DFT results

plutonium technetium platinum silicide Pu₂TcPt₃Si₄ (P-4m2) | r2SCAN | formation energy relative to the convex hull 0.0 meV per atom | crystal binding energy relative to isolated atoms 5.83 eV/atom | density of states at the Fermi energy 0.51 per eV per atom | unrenormalized Sommerfeld coefficient γ_0 11.9 mJ/(mol K²) | volumetric mass density 12.28 g/cc | spin-orbit-corrected formation energy per atom -0.978 eV/atom
WV3S4Se2Te2 (P3m1) | PBEsol+DMFT | Sommerfeld constant 55.60 mJ/(mol K²)
yttrium nickel oxide Y₂Ni₂O₅ (P2₁/m) | PET-OMat, harmonic, at constant volume, on a structure that the potential relaxed and DFT didn't | constant-volume heat capacity C_V at 298 K (MLIP, harmonic approximation) 183.6 J/(mol K)
Ga3AlP2Sb2 (Cmm2) | PBEsol | lowest ω_opt(Γ) (< 0 if imaginary) 63.39 cm⁻¹ | average linear CTE at 300 K 4.932 10⁻⁶/K | Grüneisen parameter at 300 K 0.619 | isobaric heat capacity C_p at T = 300 K 182.24 J/(mol K) | absolute entropy at 298.15 K 253.68 J/(mol K)